r2SCAN meta-GGA run on MoNi12Ge3 (space group No. 123) finished: cell volume V = 178.9 Å³, number of formula units Z = 1
HSE06 hybrid DFT run on Ag2Zn2AlGaTe6 (space group No. 1) finished: cell volume V = 363.5 Å³, number of formula units Z = 1
GGA-PBE run on Sr2CoO3F (space group No. 129) finished: cell volume V = 194.3 Å³, number of atoms in the cell = 14
r2SCAN meta-GGA run on Pd3AuSn2 (space group No. 164) finished: cell volume V = 103.9 Å³, number of atoms in the cell = 6, volume per atom = 17.32 Å³
SevenNet-0 (machine-learned potential) run on CaSnS3 (space group No. 167) finished: cell volume V (hexagonal axes) = 709.8 Å³, number of atoms in the cell = 30
GGA-PBEsol run on Au3TaS4 (space group No. 215) finished: cell volume V = 201.5 Å³, number of formula units Z = 1
r2SCAN meta-GGA run on Ti3PdC2 (space group No. 194) finished: cell volume V (Z = 2) = 145.8 Å³
r2SCAN+rVV10 run on YScSe3 (space group Fdd2) finished: cell volume V (80 atoms) = 2092 Å³
rev-vdW-DF2 run on HfZr2Se6 (space group No. 163) finished: cell volume V = 454.3 Å³, number of atoms in the cell = 18, volume per atom = 25.24 Å³
SevenNet-l3i5 (machine-learned potential) run on ScPd5P (space group No. 123) finished: cell volume V = 110.7 Å³, number of atoms in the cell = 7
r2SCAN+rVV10 run on In6AlAs7 (space group No. 146) finished: cell volume V (hexagonal axes) = 1144 Å³, number of formula units Z = 3
DFT-LDA run on InAlZnO4 (space group No. 160) finished: cell volume V (hexagonal axes) = 230.5 Å³, number of formula units Z = 3, volume per atom = 10.97 Å³
PET-OMat (a learned potential that was trained on PBE), at its own relaxed structure and not DFT's run on B1 yttrium nitride finished: cell volume V (Z = 4) = 117.9 Å³
r2SCAN meta-GGA run on ZrTa2B4 (space group No. 71) finished: cell volume V = 151.1 Å³, number of atoms in the cell = 14
r2SCAN meta-GGA run on CaNi2Al3 (space group No. 191) finished: cell volume V = 287.1 Å³, number of atoms in the cell = 18
MS2 run on TaNbMoPd (space group No. 216) finished: cell volume V = 262.4 Å³, number of formula units Z = 4
GGA-PBEsol run on TiRhCoPb (space group F-43m) (remark: not the ground state) finished: cell volume V = 244.8 Å³, number of formula units Z = 4
GGA-PBEsol run on BaNiSn2Ge (space group No. 107) finished: cell volume V = 229.9 Å³, number of atoms in the cell = 10
SevenNet-0 (machine-learned potential) run on TiTaW2Mo4 (space group No. 166) finished: cell volume V (hexagonal axes, 24 atoms) = 389.0 Å³
WC run on Pb2ZrSnO6 (space group No. 123) finished: cell volume V (10 atoms) = 140.3 Å³, volume per atom = 14.03 Å³
GGA-PBE run on ScZn3C2 (space group No. 191) finished: cell volume V (Z = 1) = 75.10 Å³
GGA-PBEsol run on Cr4BC (space group No. 97) finished: cell volume V = 106.5 Å³, number of formula units Z = 2, volume per atom = 8.876 Å³
HSE06+D3 run on portlandite (calcium hydroxide) finished: cell volume V (5 atoms) = 52.05 Å³, volume per atom = 10.41 Å³
r2SCAN+rVV10 run on EuBrCl (space group No. 62) finished: cell volume V = 314.5 Å³, number of formula units Z = 4
PET-OMAD-S (machine-learned potential) run on PbCdSnTe3 (space group P3m1) finished: cell volume V = 181.8 Å³, number of atoms in the cell = 6
GGA-PBEsol run on Ni3AlTe4 (space group No. 121) finished: cell volume V (Z = 2) = 382.1 Å³
r2SCAN meta-GGA run on CrPt4NiP (space group No. 123) finished: cell volume V = 100.9 Å³, number of atoms in the cell = 7
GGA-PBEsol run on V3Pd2 (space group No. 139) (remark: doubtful: it relaxed to a cell whose proportions differ from the given one's by over 8%) finished: cell volume V (Z = 2) = 136.0 Å³, volume per atom = 13.60 Å³
DFT-LDA run on LaMnTiSi2 (space group No. 119) finished: cell volume V (Z = 2) = 173.1 Å³
r2SCAN meta-GGA run on ZrCl4 (space group P2/c) finished: cell volume V (Z = 2) = 294.6 Å³
PET-OMAD-S (machine-learned potential) run on GeWO5 (space group I4mm) finished: cell volume V = 225.7 Å³, number of atoms in the cell = 14
r2SCAN+rVV10 run on Ca3As2P (space group No. 189) finished: cell volume V (12 atoms) = 303.0 Å³